Calculated properties

DFT (LDA) predicts that ZrGe2S5Te in Cm has a volume of 21.5 Å³/atom.